We ran DFT (r2SCAN) on Ni3Se4Tl2 in Fmmm, No. 69 (300 K) and found that its median speed (heat carriers along the best direction) is 0.99 km/s and its median lifetime (heat carriers along the best direction) is 2.2 ps.

We ran r²SCAN+rVV10 on BaIn2Se4 in I422, No. 97 (600 K) and found that its median speed (heat carriers along the best direction) is 1.5 km/s and its median lifetime (heat carriers along the best direction) is 5.3 ps.

When FeMo2NaO8 in C2/c, No. 15 (300 K) is calculated with r²SCAN+U, the median speed (heat carriers along the best direction) is 1.8 km/s.

We ran r²SCAN+rVV10 on γ-Cl2Pd in P2_1/c, No. 14 (600 K) and found that its median speed (heat carriers along the best direction) is 2.5 km/s and its median lifetime (heat carriers along the best direction) is 3.2 ps.

When AgAs2In3S2 in P-4m2, No. 115 (300 K) is calculated with r²SCAN+rVV10, the median speed (heat carriers along the best direction) is 1.3 km/s and the median lifetime (heat carriers along the best direction) is 8.1 ps.

When KLiO2Zn in C2/m, No. 12 (300 K) is calculated with DFT (r2SCAN), the median speed (heat carriers along the worst direction) is 1.8 km/s and the median lifetime (heat carriers along the worst direction) is 6.9 ps.

We ran DFT (r2SCAN) on CaO6V2 in C2/c, No. 15 (300 K) and found that its median speed (heat carriers along the worst direction) is 1.6 km/s.

We ran DFT (r2SCAN) on Cl2CuO2Sr2 in I4/mmm, No. 139 (300 K) and found that its median speed (heat carriers along the best direction) is 2.5 km/s and its median lifetime (heat carriers along the best direction) is 5.2 ps.